DFT results

When trigonal BiIn₂NiPd (P3m1) is calculated with MACE-MPA-0 (machine-learned potential), the unit cell volume is 105.0 Å³ and the number of atoms in the cell is 5.